When Y5Fe2Se2 (Cmcm) is calculated with r2SCAN meta-GGA, the largest local spin moment inside an integration sphere is 2.30 μ_B.

We ran r2SCAN meta-GGA on S2 Sn1 Zr1 (R-3m, rhombohedral) and found that its EFG tensor eigenvalue V<sub>zz</sub> for S is 4.23 ×10²¹ V/m², its asymmetry parameter of the electric field gradient at S is 0.00, its absolute value of eQV_zz/h at the sulfur nucleus is 7.09 MHz and its highest pure quadrupole resonance frequency of sulfur is 3.55 MHz.

We ran r²SCAN+rVV10 on P21/m HfTe3(001) on P63/mmc Ti(0001) and found that its interface separation energy is 2.25 J m⁻², its shortest nearest-neighbour distance across the interface is 2.69 Å and its interfacial contact potential is 0.147 eV.

When Mg8 Pd1 Pt2 (Immm, orthorhombic) is calculated with r2SCAN meta-GGA, the unscreened free-electron (Drude) plasma energy is 5.46 eV, the minimum principal-axis bare plasma energy ħω_p,min is 4.02 eV, the lowest plasmon energy ħω_pl is 12.76 eV, the plasmonic FOM (−Re ε/Im ε) at 633 nm is 1.5, the α<sub>s</sub> (opaque sample) is 26 % and the luminous transmittance of a 10 nm thick film is 43 %.